Pb2Ga2S5 in Pbca, orthorhombic / AMSET (on r2SCAN's bands) / mobility of electrons in the photodiode: 17.0 cm²/(V s) / mobility of holes in the photodiode: 22.9 cm²/(V s)